First-principles data

Within r²SCAN, half-Heusler HfCoBi (space group F-43m) is found to have a shear modulus G of 73 GPa and a Young's modulus of 186 GPa.